First-principles data

r2SCAN+rVV10 with HSE06 band edges predicts that Mg on Cu's site in sulvanite-type Cu3VTe4 (P-43m) (in the growth that favours it most) (remark: further charges may be stable) has a defect formation energy at mid-gap of 1.20 eV. r2SCAN with HSE06 band edges predicts that the point defect Li$_{Zn}$ in Zn$_{3}$MgSe$_{4}$ (I-42m) (Wyckoff 4d, x = 0, y = 0.5, z = 0.25, most favourable chemical potentials for this defect) (remark: further charges may be stable) has a defect formation energy at mid-gap of 0.04 eV. r2SCAN with HSE06 band edges predicts that V on Li's site in Na2Li(NH2)3 (P42/m) (in equilibrium with the phases into which the crystal would decompose) (remark: further charges may be stable) has a defect formation energy at mid-gap of 1.17 eV. r2SCAN+rVV10 with HSE06 band edges predicts that the point defect Zr$_{Sc}$ in Sc$_{2}$BaTe$_{4}$ (Pnma) (4c site (0.08, 0.25, 0.9), most favorable growth conditions for this defect) has a defect formation energy at mid-gap of 0.01 eV. r2SCAN with HSE06 band edges predicts that the point defect Tb$_{Ca}$ in CuCaAs (P6$_{3}$/mmc) (at the allowed chemical potentials that minimize its formation energy) has a defect formation energy at mid-gap of 1.05 eV. r2SCAN+rVV10 with HSE06 band edges predicts that the point defect Al$_{Zn}$ in ZnHgMg$_{2}$Se$_{4}$ (I-42m) (at the allowed chemical potentials that minimize its formation energy) has a defect formation energy at mid-gap of -0.29 eV. r2SCAN with HSE06 band edges predicts that the point defect Sb$_{Ge}$ in HgCuAgGeS$_{4}$ (I-4) (at the allowed chemical potentials that minimize its formation energy) (remark: further charges may be stable) has a defect formation energy at mid-gap of 0.79 eV. r2SCAN with HSE06 band edges gives the point defect La$_{Ca}$ in UCaBa$_{2}$O$_{6}$ (C2/m) (at the allowed chemical potentials that minimize its formation energy) (remark: further charges may be stable) a defect formation energy at mid-gap of -0.65 eV. r2SCAN with HSE06 band edges predicts that the point defect Se$_{i}$ in Zn$_{5}$TeSe$_{4}$ (I-4m2) (at the allowed chemical potentials that minimize its formation energy) has a defect formation energy at mid-gap of 2.55 eV. r2SCAN+rVV10 with HSE06 band edges gives interstitial Cd in zinc-blende CdTe (F-43m) (in the growth that favours it most) (remark: further charges may be stable) a defect formation energy at mid-gap of 1.04 eV. r2SCAN with HSE06 band edges gives the point defect F$_{O}$ in Hf$_{3}$GeO$_{8}$ (P-43m) (Wyck. 4e, frac. coords 0.7 0.7 0.7, defect's lowest-energy growth limit) a defect formation energy at mid-gap of 0.04 eV. r2SCAN with HSE06 band edges gives the point defect Cd$_{i}$ in brannerite-type V$_{2}$CdO$_{6}$ (at the allowed chemical potentials that minimize its formation energy) (remark: further charges may be stable) a defect formation energy at mid-gap of 1.68 eV.